Task: estimate the r2SCAN and r2SCAN+rVV10 result for MoTeSe (space group R3m) (remark: signs depend on the cell's orientation).
Answer: electrons' part of the Pockels coefficient (r33) -2.03 pm/V, electrons' part of the Pockels coefficient (r13) 0.06 pm/V, electrons' part of the Pockels coefficient (r22) -0.16 pm/V and electrons' part of the Pockels coefficient (r51) 0.14 pm/V

Task: estimate the DFT (r2SCAN) result for MgZrO3 (space group R3c) (remark: signs depend on the cell's orientation).
Answer: electrons' part of the Pockels coefficient (r33) 2.08 pm/V, electrons' part of the Pockels coefficient (r22) -0.50 pm/V, electrons' part of the Pockels coefficient (r51) -0.16 pm/V and electrons' part of the Pockels coefficient (r13) -0.16 pm/V

Q: What does DFT (r2SCAN) give for Ba3GeO5 (space group P-43m) (remark: signs depend on the cell's orientation)?
A: The electrons' part of the Pockels coefficient (r41) is -2.06 pm/V.

Task: estimate the r2SCAN and r2SCAN+rVV10 result for ordered BaSe1.5S0.5 (space group P1) (remark: signs depend on the cell's orientation).
Answer: electrons' part of the Pockels coefficient (r22) 0.26 pm/V, electrons' part of the Pockels coefficient (r31) -0.30 pm/V, electrons' part of the Pockels coefficient (r11) -0.13 pm/V, electrons' part of the Pockels coefficient (r12) 0.14 pm/V, electrons' part of the Pockels coefficient (r13) 0.11 pm/V and electrons' part of the Pockels coefficient (r63) 0.00 pm/V

Task: estimate the DFT (r2SCAN) result for aluminate sodalite Sr4Al6O12S (remark: signs depend on the cell's orientation).
Answer: electrons' part of the Pockels coefficient (r41) 0.41 pm/V

Task: estimate the DFT (r2SCAN) result for Ca3SiO5 (space group P63mc) (remark: signs depend on the cell's orientation).
Answer: electrons' part of the Pockels coefficient (r33) 0.42 pm/V, electrons' part of the Pockels coefficient (r13) -0.30 pm/V and electrons' part of the Pockels coefficient (r51) -0.30 pm/V

Q: What does DFT (r2SCAN) give for MgZnSnF6 (space group P312) (remark: signs depend on the cell's orientation)?
A: The electrons' part of the Pockels coefficient (r22) is -0.05 pm/V and the electrons' part of the Pockels coefficient (r41) is 0.00 pm/V.